Simulation summary

GaRu2Sc4Sn [No. 166] was studied in r²SCAN, where its cell volume (hexagonal axes, Z = 3) equals 436.8 Å³.
zinc-blende AlP [F-43m] was studied in LDA, where its conventional cell volume equals 161.3 Å³ and its number of formula units Z equals 4.
Within r²SCAN, Fe4Mn2Ni [No. 44] is found to have a volume of the conventional unit cell (14 atoms) of 175.4 Å³.
Within HSE06, Hf3O8Zr [No. 121] is found to have a cell volume (24 atoms) of 262.5 Å³.
Within r2SCAN+rVV10, Al2MoTi2 [No. 38] is found to have a cell volume of 158.1 Å³ and a number of atoms in the cell of 10.
Within PBEsol, silver gallium ditelluride (AgGaTe2) [No. 115] is found to have a volume of the unit cell of 119.3 Å³ and a number of formula units Z of 1.
Within r²SCAN, HfPt6Zr [No. 194] is found to have a unit cell volume (16 atoms) of 258.9 Å³.
BrO2Sn2Tl [No. 63] was studied in HSE06+D3, where its cell volume (Z = 4) equals 604.6 Å³.
BaFeNS [No. 63] was studied in r2SCAN+rVV10, where its unit cell volume equals 310.2 Å³ and its number of formula units Z equals 4.
Within r²SCAN, As3CsMg2Pb2 [No. 47] is found to have a volume of the unit cell of 253.2 Å³ and a number of formula units Z of 1.
MgS3Zn2 [No. 156] was studied in PBEsol, where its unit-cell volume equals 121.7 Å³ and its number of formula units Z equals 1.
Within PBEsol, Ga2NaYZn2 [No. 164] is found to have a volume of the conventional unit cell (6 atoms) of 119.1 Å³.
Within PBEsol, L12 AlPt3 is found to have a unit-cell volume (4 atoms) of 58.29 Å³ and a volume per atom of 14.57 Å³.
Ca2NbO6Y [No. 4] was studied in r2SCANh, where its unit cell volume (Z = 2) equals 258.8 Å³ and its volume per atom equals 12.94 Å³.
Within r²SCAN, Ge3NbZr4 [No. 140] is found to have a conventional cell volume of 606.4 Å³ and a number of atoms in the cell of 32.
Eu2InBi5 [I4/mmm] was studied in PET-OMat-S (machine-learned potential) (remark: not the ground state), where its conventional cell volume (Z = 2) equals 499.3 Å³.
Fe2ZrSn [Fm-3m] was studied in PBE, where its unit-cell volume equals 242.7 Å³ and its number of formula units Z equals 4.
HgLi2Na5 [No. 123] was studied in r²SCAN, where its volume of the conventional unit cell (Z = 1) equals 235.0 Å³.
AlGa3O6 [No. 146] was studied in r²SCAN, where its unit cell volume (hexagonal axes, 30 atoms) equals 280.2 Å³.
Within r²SCAN, AlAu2InTe4 [No. 23] is found to have a volume of the conventional unit cell of 517.8 Å³ and a number of atoms in the cell of 16.
Cs2Ge3S8Zn [No. 14] was studied in PBEsol, where its volume of the unit cell equals 1555 Å³, its number of formula units Z equals 4 and its volume per atom equals 27.76 Å³.
Within HSE06, Ca2(CN2)F2 [P-3m1] is found to have a cell volume of 99.96 Å³ and a number of formula units Z of 1.
BiFeMoP [No. 156] was studied in PBEsol, where its volume of the conventional unit cell equals 64.73 Å³, its number of atoms in the cell equals 4 and its volume per atom equals 16.18 Å³.
Within LDA, Ge4S2SeTe [Pm] is found to have a unit cell volume of 173.2 Å³ and a number of atoms in the cell of 8.